Within r2SCAN meta-GGA, calcium ferrite-type NaRh2O4 is found to have an imaginary part of the interband dielectric function at 3 eV of 6.9 and an imaginary part of the interband dielectric function at 5 eV of 6.4.